wurtzite ZnO (P63mc) | CHGNet 0.3.0 (machine-learned potential) | conventional cell volume (4 atoms) 49.60 Å³ | volume per atom 12.40 Å³
delafossite copper scandium oxide (#166) | rigid-ion Morse (force field) | conventional cell volume (hexagonal axes) 152.7 Å³ | number of atoms in the cell 12
L12 VCo3 | PET-OMat-S (machine-learned potential) | conventional cell volume 43.46 Å³ | number of formula units Z 1
hexagonal GdMn6Sn6 (#191) | PBE+U | conventional cell volume (13 atoms) 232.4 Å³ | volume per atom 17.88 Å³
orthorhombic Pb3SeTe2 (#65) | GGA-PBEsol | conventional cell volume 342.1 Å³ | number of formula units Z 2
Hg3TaSe2F6 (C2/m) | r²SCAN+rVV10 | conventional cell volume 483.4 Å³ | number of atoms in the cell 24
LaNb2Ir2 (Fmmm) | optB88-vdW | conventional cell volume (20 atoms) 429.7 Å³
orthorhombic ZrNiPt (#62) | r²SCAN | conventional cell volume 196.2 Å³ | number of formula units Z 4
C1b MnAuSb | LAK | conventional cell volume 279.5 Å³ | number of formula units Z 4 | volume per atom 23.29 Å³
orthorhombic Hf2ZrGa (#25) | DFT-LDA | conventional cell volume 77.22 Å³ | number of atoms in the cell 4
hexagonal FePd3 (#194) | r²SCAN | conventional cell volume (Z = 4) 230.4 Å³
cubic Ti2WAl (#225) | HSE | conventional cell volume 252.9 Å³ | number of atoms in the cell 16
rhombohedral Ga2TeS (#160) | r²SCAN+rVV10 | conventional cell volume (hexagonal axes, 12 atoms) 311.5 Å³
monoclinic KEuAsSe3 (#14) | r²SCAN+rVV10 | conventional cell volume (24 atoms) 669.8 Å³
tetragonal PtNi2Si3 (#123) | PET-OMat-S (machine-learned potential) | conventional cell volume (Z = 1) 74.29 Å³
monoclinic Pb3GeSe4 (#12) | rVV10 | conventional cell volume 991.1 Å³ | number of formula units Z 4
monoclinic Ag2HgGeSe3Te (#8) | GGA-PBEsol | conventional cell volume 432.5 Å³ | number of atoms in the cell 16
tetragonal VPd2Ag (#123) | r²SCAN | conventional cell volume 59.92 Å³ | number of atoms in the cell 4
orthorhombic InB6N7 (#42) | PET-OMat-S+D3(BJ) (machine-learned potential) | conventional cell volume (Z = 4) 541.8 Å³ | volume per atom 9.676 Å³
tetragonal PdFeCo3Ni3 (#99) | MACE-MPA-0 (machine-learned potential) | conventional cell volume 93.89 Å³ | number of atoms in the cell 8
PbCl2-type BaBrCl (Pnma) | r²SCAN+rVV10 | conventional cell volume 369.8 Å³ | number of atoms in the cell 12
tetragonal CaMgPb4H2 (#99) | r²SCAN | conventional cell volume 180.0 Å³ | number of formula units Z 1 | volume per atom 22.50 Å³
rhombohedral NaSr2LiCl6 (#146) | r²SCAN | conventional cell volume (hexagonal axes) 803.9 Å³ | number of formula units Z 3
LaOs2Hg2C (P4/mmm) | r²SCAN | conventional cell volume 109.8 Å³ | number of atoms in the cell 6